DFT results

compound, space group, case, functional, longest Hf–X distance (X = first-shell neighbor) [angstrom], ΔV/V [%]
Hf2TiCoV4Ge4, Amm2, at 10 gigapascals, r2SCAN, 2.609, -5.773